triclinic BiZn2VO6 [P-1, no. 2] by strained cells' stresses (r2SCAN) => longitudinal modulus used as AMSET input 128 GPa